Computed values

At the DFT (r2SCAN) level, orthorhombic Mn<sub>2</sub>FeSb<sub>2</sub> [No. 72] shows a unit cell volume of 408.6 Å³ and a number of formula units Z of 4.

According to DFT (PBEsol), cubic Y<sub>2</sub>Ir<sub>6</sub>B [No. 225] has a unit cell volume of 541.8 Å³, a number of atoms in the cell of 36 and a volume per atom of 15.05 Å³.

At the PBEsol+D3(BJ) level, In4Se3S [P3m1] shows a unit cell volume of 216.6 Å³, a number of atoms in the cell of 8 and a volume per atom of 27.08 Å³.

At the vdW-DF-cx level, monoclinic HfPtTe<sub>4</sub> [No. 10] shows a unit cell volume (Z = 1) of 168.5 Å³.

At the HSE12s level, CaNiCuSi2 [I-4m2] shows a unit cell volume of 157.0 Å³, a number of formula units Z of 2 and a volume per atom of 15.70 Å³.

According to DFT (PBEsol), orthorhombic Sn<sub>7</sub>C [No. 25] has a unit cell volume of 232.7 Å³ and a number of formula units Z of 1.

According to MACE-MPA-0 (machine-learned potential), orthorhombic CaPd<sub>2</sub>Zn<sub>2</sub> [No. 69] has a unit cell volume of 386.8 Å³ and a number of atoms in the cell of 20.

At the rigid-ion Morse (force field) level, SnTiSiO6 [P1] (remark: doubtful: it relaxed to a cell whose proportions differ from the given one's by over 8%) shows a unit cell volume (Z = 1) of 154.3 Å³.

According to hybrid DFT (HSE06), dolomite-type Cd<sub>0.5</sub>Mg<sub>0.5</sub>CO<sub>3</sub> [No. 148] has a unit cell volume (hexagonal axes) of 312.6 Å³ and a number of atoms in the cell of 30.

According to DFT (r2SCAN), trigonal KZr<sub>2</sub>S<sub>2</sub> [No. 164] has a unit cell volume of 114.2 Å³ and a number of formula units Z of 1.

At the GFN1-xTB (tight binding) level, trigonal Ga<sub>6</sub>NAs<sub>5</sub> [No. 156] shows a unit cell volume of 265.0 Å³ and a number of formula units Z of 1.

According to DFT (PBEsol), orthorhombic Ir<sub>2</sub>PbGe [No. 26] has a unit cell volume of 145.3 Å³ and a number of atoms in the cell of 8.

According to DFT (r2SCAN), In2Al3P2As3 [Imm2] has a unit cell volume (20 atoms) of 478.3 Å³.

At the r2SCAN+rVV10 level, rhombohedral Ta<sub>4</sub>Nb<sub>4</sub>Ru [No. 146] shows a unit cell volume (hexagonal axes, Z = 3) of 466.6 Å³.

According to DFT (LDA), monoclinic ScGa<sub>2</sub>AlN<sub>4</sub> [No. 6] has a unit cell volume of 92.52 Å³ and a number of formula units Z of 1.

According to DFT (LDA), monoclinic Al<sub>4</sub>AsPBi<sub>2</sub> [No. 6] has a unit cell volume of 205.2 Å³ and a number of formula units Z of 1.

At the DFT (r2SCAN) level, rhombohedral NaPF<sub>6</sub> [No. 166] shows a unit cell volume (hexagonal axes, 24 atoms) of 273.1 Å³ and a volume per atom of 11.38 Å³.

According to DFT (r2SCAN), rhombohedral YAgSeTe [No. 166] has a unit cell volume (hexagonal axes, 24 atoms) of 655.7 Å³ and a volume per atom of 27.32 Å³.

At the DFT (PBE) level, rhombohedral Mg<sub>2</sub>YNi<sub>9</sub> [No. 166] shows a unit cell volume (hexagonal axes) of 477.7 Å³ and a number of atoms in the cell of 36.

At the PET-OMat-S (machine-learned potential) level, chalcopyrite AgInSe<sub>2</sub> [No. 122] shows a unit cell volume (Z = 4) of 463.5 Å³.

At the rev-vdW-DF2 level, monoclinic LuInCl<sub>2</sub>Br<sub>4</sub> [No. 5] shows a unit cell volume of 494.3 Å³ and a number of formula units Z of 2.

According to DFT (r2SCAN), tetragonal SrYIn<sub>6</sub> [No. 123] has a unit cell volume of 209.2 Å³ and a number of atoms in the cell of 8.

At the MACE-MPA-0 (machine-learned potential) level, tetragonal Fe<sub>2</sub>PtNi<sub>9</sub> [No. 123] shows a unit cell volume (12 atoms) of 138.4 Å³.

At the MACE-MPA-0 (machine-learned potential) level, monoclinic Sc<sub>2</sub>TaNbO<sub>8</sub> [No. 3] shows a unit cell volume of 144.2 Å³ and a number of formula units Z of 1.

According to hybrid DFT (HSE06), tetragonal Pb<sub>4</sub>STe<sub>3</sub> [No. 123] has a unit cell volume of 261.9 Å³ and a number of formula units Z of 1.

At the r2SCAN+D3(BJ) level, trigonal NbBrCl [No. 156] (remark: doubtful: the cells may be in different spin or electronic states, so their differences needn't come from the stated change) shows a unit cell volume (Z = 1) of 63.11 Å³.

According to MACE-MPA-0 (machine-learned potential), KPrO2 [R-3m] has a unit cell volume (hexagonal axes, Z = 3) of 224.7 Å³.

According to SevenNet-l3i5 (machine-learned potential), tetragonal HfGeO<sub>4</sub> [No. 115] has a unit cell volume (6 atoms) of 65.04 Å³.

At the B3LYP level, Cs2MgGe3Se8 [P212121] (remark: it relaxed far from the starting structure) shows a unit cell volume (56 atoms) of 2122 Å³ and a volume per atom of 37.89 Å³.

According to MACE-MPA-0 (machine-learned potential), hexagonal YAl<sub>2</sub> [No. 191] has a unit cell volume of 62.57 Å³ and a number of formula units Z of 1.

According to SevenNet-0+D3(BJ) (machine-learned potential), triclinic CuS<sub>2</sub>C<sub>2</sub>O<sub>6</sub>F<sub>6</sub> [No. 2] has a unit cell volume (Z = 1) of 216.2 Å³.

According to BEEF-vdW, orthorhombic Hg<sub>4</sub>S<sub>3</sub>Te [No. 38] has a unit cell volume of 486.3 Å³, a number of formula units Z of 2 and a volume per atom of 30.39 Å³.